Computed values

Within r²SCAN, BGeNdO5 [P21/c] is found to have a per-atom electron population of the occupied B(2p) states of 1.0, an occupied B 2p band center relative to the valence band maximum of -4.83 eV, a per-atom electron population of the occupied O(2p) states of 4.9 and an occupied O 2p band center relative to the valence band maximum of -2.59 eV.

Within r²SCAN, Al3Er2Ge4 [Cmce] is found to have a per-atom electron population of the occupied Ge(4p) states of 3.0 and a centre of gravity of the occupied Ge 4p states with respect to the Fermi energy of -3.63 eV.

Within r²SCAN, Cu2Pd3Y [P6/mmm] is found to have a per-atom electron population of the occupied Y(4d) states of 1.8, a centre of gravity of the occupied Y 4d states with respect to the Fermi energy of -2.80 eV, a per-atom electron population of the occupied Pd(4d) states of 9.4, a centre of gravity of the occupied Pd 4d states with respect to the Fermi energy of -3.01 eV, a per-atom electron population of the occupied Cu(3d) states of 9.7 and a centre of gravity of the occupied Cu 3d states with respect to the Fermi energy of -2.72 eV.

Within r2SCAN+U, La3Fe4CmO12 [Pm] is found to have a number of electrons in occupied 6d states per curium atom of 1.2, a centroid of the occupied Cm 6d PDOS (VBM set to zero) of -3.07 eV, a number of electrons in occupied 5f states per curium atom of 7.1, a centroid of the occupied Cm 5f PDOS (VBM set to zero) of -1.03 eV, a per-atom electron population of the occupied O(2p) states of 5.0 and an occupied O 2p band center relative to the valence band maximum of -2.51 eV.

K3YOs2O9 [P-3m1] was studied in r²SCAN, where its per-atom electron population of the occupied O(2p) states equals 4.9 and its centre of gravity of the occupied O 2p states with respect to the Fermi energy equals -3.91 eV.

Within r²SCAN, UCo2Zn20 [Fd-3m] is found to have a per-atom electron population of the occupied Zn(3d) states of 10 and a centre of gravity of the occupied Zn 3d states with respect to the Fermi energy of -7.59 eV.

Within r²SCAN, B2 PdZr is found to have a per-atom electron population of the occupied Zr(4d) states of 2.9, a centre of gravity of the occupied Zr 4d states with respect to the Fermi energy of -2.45 eV, a per-atom electron population of the occupied Pd(4d) states of 9.2 and a centre of gravity of the occupied Pd 4d states with respect to the Fermi energy of -3.86 eV.

Within r²SCAN, RbK3Os2O6 [P-3] is found to have a per-atom electron population of the occupied O(2p) states of 4.9 and an occupied O 2p band center relative to the valence band maximum of -4.26 eV.